Simulation summary

compound	space group	case	functional	remark	result
Mg(VO)2(PO4)2	C2/m	at 600 K	r²SCAN+U	-	lattice contribution to the thermal conductivity along a within one grain of size 100 nm 2.6 W m-1 K-1; b-axis κ$_{ph}$ within one 100 nm crystallite 3.9 W m-1 K-1; intragranular κ$_{lat}$ along the c axis (grain size 100 nm) 3.4 W m-1 K-1
monoclinic Al$_{2}$La$_{2}$O$_{11}$Sr$_{3}$	C2/c	-	HSE	-	calculated E$_{g}$ (direct) 5.20 eV
La5CoGa2	Pbam	-	r²SCAN	-	L* (CIELAB colour) 80; CIELAB a* (+ red, − green) 0.00; b* value -2; CIELAB chroma 2
monoclinic Co$_{3}$Nb$_{2}$Pt$_{2}$	C2/m	-	r²SCAN	-	ΔH$_{f}$ -0.32 eV atom⁻¹
glassy Si$_{33.33}$O$_{66.67}$	-	chlorine at the oxygen position, mean of the individual site values	HSE	this method failed its lab check; a learned potential made the glass; HSE06 spreads holes too much in silica	E(0/-) - E$_{VBM}$ 4.75 eV; E$_{CBM}$ - E(0/-) 2.74 eV; E(+/-) - E$_{VBM}$ 4.88 eV; E$_{CBM}$ - E(+/-) 2.62 eV
rhombohedral CPtTi$_{3}$	R$\bar{3}$c	-	r²SCAN	-	V/N 14.2 Å3/atom
orthorhombic FeSn	Pmma	-	r²SCAN	-	N(E$_{F}$) including spin-orbit coupling 0.49 per eV per atom
tetragonal HoPt$_{7}$Si$_{2}$	I4/mmm	-	isotropic Eliashberg theory in r²SCAN	-	superconducting critical temperature T$_{c}$ (isotropic Migdal–Eliashberg, r2SCAN) 0.0 K
rhombohedral O$_{6}$RhScSr$_{3}$	R$\bar{3}$c	-	r²SCAN	-	Sr c-axis RMS displacement at 298 K 0.074 Å; u$_{rms}$ of Sr perpendicular to c at 298 K 0.072 Å; Sc c-axis RMS displacement at 298 K 0.061 Å; u$_{rms}$ of Sc perpendicular to c at 298 K 0.064 Å; Rh c-axis RMS displacement at 298 K 0.051 Å; u$_{rms}$ of Rh perpendicular to c at 298 K 0.056 Å
LiBaTiF6	C2/c	-	HSE	-	calculated bandgap 3.35 eV
orthorhombic GaLa$_{3}$O$_{6}$	Cmc2$_{1}$	hole transport	r²SCAN + spin-orbit coupling	The holes are so heavy that they may hop rather than move in bands, which the calculation assumes	largest ratio of power factor to scattering time at 300 K 9.2 ×10¹⁰ W/(m K² s); largest ratio of power factor to scattering time at 600 K 12 ×10¹⁰ W/(m K² s); largest ratio of power factor to scattering time at 900 K 13 ×10¹⁰ W/(m K² s)
orthorhombic EuK$_{2}$MgSb$_{2}$	Pmc2$_{1}$	-	r²SCAN+rVV10	-	magnitude of m$_{s}$(Eu) with SOC 6.88 μ_B; total spin moment M$_{spin}$ with spin–orbit coupling (SOC) 6.98 μB per formula unit
rhombohedral C$_{3}$NNb$_{2}$Ti$_{2}$	R$\bar{3}$m	spin-orbit: if heavy	r²SCAN with the coupling to phonons	-	electronic heat capacity coefficient calculated with r2SCAN, after any correction for spin-orbit interaction 11.06 mJ/(mol K²)
Ca3Ag2In4	C2/m	-	r²SCAN	-	zz component of the Ag electric-field-gradient tensor in its principal axis system 13.0 ×10²¹ V/m²; η$_{Q}$(Ag) 0.03
rhombohedral AsPt$_{6}$SiSr$_{2}$	R$\bar{3}$m	-	r²SCAN	-	Drude plasma energy ħΩ_p 3.70 eV; root-mean-square Fermi velocity 5.64 ×10⁵ m/s; electrical resistivity times electron MFP 21.8 ×10⁻¹⁶ Ω m²; min. plasma freq. 2.44 eV; maximum plasma frequency 4.20 eV; ρ$_{0λ}$ along the best axis 17.2 ×10⁻¹⁶ Ω m²
trigonal Ir$_{2}$PtSi$_{2}$	P$\bar{3}$m1	-	optB88-vdW	-	calculated bandgap 0.00 eV
HfZrP	Pnma	-	r²SCAN	-	C$_{44}$ 109 GPa; C$_{55}$ 58.5 GPa; C$_{66}$ 115 GPa
AsGa	-	oxygen–vacancy complex (O$_{\mathrm{As}}$–Va$_{\mathrm{Ga}}$)	HSE	shallow levels aren't counted	most positive stable charge state 0 e; most negative thermodynamically stable charge state -2 e
Pd5Al	P-62m	-	r²SCAN	-	orbital-resolved DOS at E$_{F}$ for Pd 4d (eV⁻¹ per Pd atom) 0.69; orbital-resolved DOS at E$_{F}$ for Al 3p (eV⁻¹ per Al atom) 0.20
bixbyite In$_{2}$O$_{3}$	Ia$\bar{3}$	arsenic at the oxygen position, growth conditions most conducive to defect formation	r²SCAN with HSE06 band edges	further charges may be stable	charge-state -1 formation energy (E$_{F}$ at the VB maximum) 6.98 eV
CaMg2Ga	Cmcm	(100) surface, ending in CaMg2Ga over CaMg2Ga	r²SCAN	-	surface formation energy 0.93 J m⁻²
cubic IInK$_{2}$O$_{6}$	Fm$\bar{3}$m	-	r²SCAN	-	modulus of rigidity (G) 80 GPa; elastic modulus (E) 201 GPa
monoclinic B$_{3}$CsO$_{9}$Zn$_{4}$	P2/c	600 K	r²SCAN	-	cubic-to-harmonic force ratio in percent at classical thermal displacements 22; four-phonon percentage of the total scattering rate of heat-carrying phonons 34; Wigner coherence term as a percentage of total κ$_{L}$ 44
tetragonal BaCuIn$_{6}$	P4/mmm	-	r²SCAN	-	L* (CIELAB colour) 83; CIELAB a* (+ red, − green) 1; b* value -2; CIELAB chroma 2